{"compound": "PtNiAl2", "space_group": "No. 225", "method": "PBEsol", "lowest zone-centre optic mode frequency (negative when imaginary) [1/cm]": 121.2, "average linear thermal expansion coefficient at 300 K [ppm/°C]": 12.45, "Gruneisen gamma at 300 K": 2.412, "Cp (300 K) [J/(mol K)]": 94.56, "absolute entropy at 298.15 K [J/(mol K)]": 126.28}
{"compound": "α-CdSO4", "space_group": "Pmn21", "system": "at 4 GPa", "method": "r2SCAN", "lowest zone-centre optic mode frequency (negative when imaginary) [1/cm]": 65.12, "average linear thermal expansion coefficient at 300 K [ppm/°C]": 8.930, "Gruneisen gamma at 300 K": 1.123, "Cp (300 K) [J/(mol K)]": 100.02, "absolute entropy at 298.15 K [J/(mol K)]": 117.96, "measured": "CdSO4 (orthorhombic, Pmn21) at ambient pressure: heat capacity 99.6 J/(mol K), standard entropy 123 J/(mol K) (298 K)"}